At the r2SCAN level, Mg3Zr2In3 [Pmmm] shows an elastic modulus c44 of 59.7 GPa, an elastic modulus c55 of 61.0 GPa and an elastic modulus c66 of 59.9 GPa.